{"formula": "Zr8Co2Ru", "sg": "C2/m", "xc": "r²SCAN", "C11 [GPa]": 159, "C12 [GPa]": 99.9, "C13 [GPa]": 91.6, "C22 [GPa]": 166, "C23 [GPa]": 98.0, "C33 [GPa]": 162}
{"formula": "Ca2Pd2Au3", "sg": "C2/m", "xc": "r²SCAN", "C44 [GPa]": 40.9, "C55 [GPa]": 24.9, "C66 [GPa]": 19.6, "C15 [GPa]": -7.6, "C25 [GPa]": 10.1, "C35 [GPa]": 12.9}